Q: What does r2SCAN+U+rVV10 give for Cl$_{5}$HRb$_{2}$V$_{2}$ (Amm2, #38)?
A: The volume of the unit cell is 984.8 Å³ and the number of atoms in the cell is 40.

Task: estimate the r²SCAN result for Fe$_{2}$Mo$_{3}$N$_{6}$ (P6$_{3}$22, #182).
Answer: volume of the unit cell (Z = 2) 224.2 Å³

Task: estimate the GGA-PBE result for Cu3PSe4 (Pmn21).
Answer: volume of the unit cell 337.1 Å³ and number of atoms in the cell 16

Q: What does GGA-PBEsol give for C$_{3}$Ga$_{3}$Sc (P6$_{3}$/mmc, #194)?
A: The volume of the unit cell is 166.8 Å³, the number of atoms in the cell is 14 and the volume per atom is 11.91 Å³.

Q: What does r2SCAN+D4 give for zinc cyanamide (I$\bar{4}$2d, #122)?
A: The volume of the unit cell (32 atoms) is 411.5 Å³.

Task: estimate the r²SCAN result for Ag$_{6}$Ba$_{12}$Ca (Im$\bar{3}$, #204).
Answer: volume of the unit cell 1790 Å³ and number of atoms in the cell 38

Task: estimate the r²SCAN result for PdSi$_{3}$Zr$_{3}$ (C2/m, #12).
Answer: volume of the unit cell 483.8 Å³, number of atoms in the cell 28 and volume per atom 17.28 Å³

Task: estimate the r2SCAN+D3(BJ) result for AlCu$_{2}$InSe$_{4}$ (P$\bar{3}$m1, #164).
Answer: volume of the unit cell 189.3 Å³, number of formula units Z 1 and volume per atom 23.66 Å³